CrNi2Pt9 (#123) by DFT-r2SCAN => N_3d(E_F) of Cr in states/(eV·Cr atom) 1.31, N_3d(E_F) of Ni in states/(eV·Ni atom) 1.78, N_5d(E_F) of Pt in states/(eV·Pt atom) 1.06